Simulation summary

## Zn2Si2As3P [C2], Co atom occupying a Zn lattice site (CoZn), in the growth that favours it most
r²SCAN with HSE06 band edges results
formation energy with Fermi level at valence band top (charge +3): 1.88 eV
formation energy with Fermi level at valence band top (charge +2): 1.70 eV
formation energy with Fermi level at valence band top (charge +1): 1.14 eV
formation energy with Fermi level at valence band top (charge 0): 1.02 eV
formation energy with Fermi level at valence band top (charge -1): 2.19 eV
formation energy with Fermi level at valence band top (charge -2): 4.41 eV

## 6H-silicon carbide, Al atom occupying a Si lattice site (AlSi), site 2a at 0 0 0, in the growth that favours it most
r²SCAN with HSE06 band edges results
remark: further charges may be stable
formation energy with Fermi level at valence band top (charge -1): 2.17 eV

## BaSrAg2Te2F2 [P4mm], La on Ba's site, in the growth that favours it most
r²SCAN with HSE06 band edges results
remark: further charges may be stable
formation energy with Fermi level at valence band top (charge +1): -0.50 eV
formation energy with Fermi level at valence band top (charge -1): 3.90 eV

## Lu2WO6 [P212121], C atom occupying an O lattice site (CO), site 4a at 0.18 0.64 0.82, in the growth that favours it most
r²SCAN with HSE06 band edges results
remark: further charges may be stable
formation energy with Fermi level at valence band top (charge +4): -6.64 eV
formation energy with Fermi level at valence band top (charge +3): -3.85 eV
formation energy with Fermi level at valence band top (charge +2): -1.27 eV
formation energy with Fermi level at valence band top (charge +1): 1.35 eV
formation energy with Fermi level at valence band top (charge 0): 4.63 eV
formation energy with Fermi level at valence band top (charge -1): 7.93 eV

## BeCN2 [I-42d], N monovacancy (VN), in equilibrium with the phases into which the crystal would decompose
r²SCAN with HSE06 band edges results
remark: further charges may be stable
formation energy with Fermi level at valence band top (charge +1): -0.23 eV
formation energy with Fermi level at valence band top (charge 0): 3.83 eV

## zirconium(IV) sulfide [P63mc], Sc atom occupying a Zr lattice site (ScZr), in the growth that favours it most
r²SCAN+rVV10 with HSE06 band edges results
remark: further charges may be stable
formation energy with Fermi level at valence band top (charge +1): 1.64 eV
formation energy with Fermi level at valence band top (charge 0): 1.44 eV
formation energy with Fermi level at valence band top (charge -1): 1.47 eV

## bismuth diselenide [C2/m], Bi monovacancy (VBi), in the growth that favours it most
r²SCAN+rVV10 with HSE06 band edges results
remark: further charges may be stable
formation energy with Fermi level at valence band top (charge +3): 1.51 eV
formation energy with Fermi level at valence band top (charge +1): 0.51 eV
formation energy with Fermi level at valence band top (charge -1): 2.38 eV
formation energy with Fermi level at valence band top (charge -3): 3.13 eV

## cubic KY3F10, Hf atom occupying an Y lattice site (HfY), in the growth that favours it most
r²SCAN with HSE06 band edges results
formation energy with Fermi level at valence band top (charge +1): -6.79 eV
formation energy with Fermi level at valence band top (charge -1): 9.02 eV

## In2AlN3 [Cmc21], N antisite on the In site (NIn), in equilibrium with the phases into which the crystal would decompose
r²SCAN with HSE06 band edges results
formation energy with Fermi level at valence band top (charge +2): 4.68 eV
formation energy with Fermi level at valence band top (charge +1): 5.81 eV
formation energy with Fermi level at valence band top (charge 0): 6.77 eV
formation energy with Fermi level at valence band top (charge -1): 9.07 eV

## MgZnTe2 [P-4m2], interstitial Mg, in the growth that favours it most
r²SCAN+rVV10 with HSE06 band edges results
formation energy with Fermi level at valence band top (charge +2): -0.85 eV

## InGa2N3 [Cmc21], vanadium atom occupying a Ga lattice site, in equilibrium with the phases into which the crystal would decompose
r²SCAN with HSE06 band edges results
remark: further charges may be stable
formation energy with Fermi level at valence band top (charge +2): -2.24 eV
formation energy with Fermi level at valence band top (charge +1): -0.80 eV
formation energy with Fermi level at valence band top (charge 0): 1.33 eV

## Ga4TiO8 [C2/m], F atom occupying an O lattice site (FO), site 4i at 0.17 0 0.22, in the growth that favours it most
r²SCAN with HSE06 band edges results
remark: further charges may be stable
formation energy with Fermi level at valence band top (charge +1): -3.55 eV